With r²SCAN, we obtain for Ta<sub>5</sub>W<sub>2</sub> (No. 166) an absorptive part ε<sub>2</sub> of the complex permittivity for 633 nm light of 16.
Calculations on BaSrAuI (No. 160) with HSE yield a calculated band gap of 0.2 eV.
Calculations on La2MgIr3Sn4 (P-4m2) with r²SCAN yield a mean atoms-in-molecules (AIM) charge on La of 1.60 e, a mean atoms-in-molecules (AIM) charge on Mg of 1.54 e, a mean atoms-in-molecules (AIM) charge on Ir of -1.56 e and a mean atoms-in-molecules (AIM) charge on Sn of -0.01 e.
With r2SCAN + spin-orbit coupling, we obtain for BaAgAuSe<sub>2</sub> (No. 67) a spin splitting of the valence band of 0.00 meV, a valence-band spin-splitting constant of 0.00 eV Å, a spin splitting Δ<sub>CB</sub> of 0.00 meV and a spin-splitting coefficient α for conduction electrons of 0.00 eV Å.
With r²SCAN, we obtain for Y<sub>5</sub>ScPd<sub>6</sub> (No. 71) an ε″ (interband, 3 eV) of 4.7 and an ε″ (interband, 5 eV) of 9.7.
With HSE, we obtain for a nanosheet of ZrP<sub>2</sub>O<sub>6</sub>F<sub>2</sub> a cell parameter a of 5.448 angstrom and a thickness between the outermost atoms of 6.265 angstrom.
Calculations on TaV<sub>4</sub>Fe<sub>5</sub> (No. 123) with r²SCAN yield a reflection dip wavelength λ<sub>dip</sub> of 560 nm and a reflectance at the dip of 47 %.
Calculations on FeB-type MnB (+0.75% axial strain in the [010] direction) with r²SCAN yield a calculated band gap of 0.0 eV. Experimentally, unstrained MnB (Pnma) has a band gap of 0 eV (a metal, no gap).